Calculated properties

Rb2MnO4 (rubidium manganate) [Pnma], (001) facet; DFT-r2SCAN; molecular H2 adsorption energy (DFT, r2SCAN): -0.06 eV
(110) LaPdSn2 surface [Cmcm]; DFT-r2SCAN; molecular H2 adsorption energy (DFT, r2SCAN): -0.15 eV